Simulation summary

1. Cd6S2SeTe3 [P3m1]: DFT (PBEsol) volume of the unit cell (Z = 1) 355.4 Å³, volume per atom 29.61 Å³
2. Mg3HfRh8 [P3m1]: DFT (PBEsol) volume of the unit cell 187.2 Å³, number of atoms in the cell 12, volume per atom 15.60 Å³
3. LiIrP2 [P63/mmc]: r2SCAN meta-GGA volume of the unit cell 110.5 Å³, number of formula units Z 2
4. karrooite (MgTi2O5) [Cmcm]: SevenNet-0+D3(BJ) (machine-learned potential) volume of the unit cell 366.7 Å³, number of atoms in the cell 32, volume per atom 11.46 Å³
5. K2PdF4 [C2/m]: HSE06 hybrid DFT volume of the unit cell (14 atoms) 253.3 Å³
6. SbBrF2 [P21]: r²SCAN+D4 volume of the unit cell (Z = 2) 188.0 Å³, volume per atom 23.50 Å³
7. Rb2GeS3 [C2/m]: AM05 volume of the unit cell 762.7 Å³, number of atoms in the cell 24, volume per atom 31.78 Å³
8. barium hexafluoroplumbate [R-3m]: WC volume of the unit cell (hexagonal axes, Z = 3) 379.6 Å³
9. Ba2AlTaO6 [P4/mmm]: DFT (PBEsol) volume of the unit cell 126.9 Å³, number of formula units Z 1
10. Zr6In2N [Fm-3m]: HISS volume of the unit cell 724.8 Å³, number of atoms in the cell 36, volume per atom 20.13 Å³
11. C12H4I4O2S4 [P-1]: HSE06+D3(BJ) volume of the unit cell (26 atoms) 432.3 Å³, volume per atom 16.63 Å³
12. LaPtO4 [P-1]: r2SCAN meta-GGA volume of the unit cell (Z = 1) 86.41 Å³
13. Mn6Mo2W [Fmmm]: GAM (remark: doubtful) volume of the unit cell (Z = 4) 523.1 Å³
14. Sn2GeC5 [Amm2]: r2SCAN meta-GGA volume of the unit cell 196.5 Å³, number of formula units Z 2, volume per atom 12.28 Å³
15. Sr3Ca3Cd2 [P4/mmm]: r2SCAN meta-GGA volume of the unit cell (16 atoms) 636.2 Å³
16. Hg6Se2Te3S [C2]: rev-vdW-DF2 volume of the unit cell (24 atoms) 671.6 Å³, volume per atom 27.98 Å³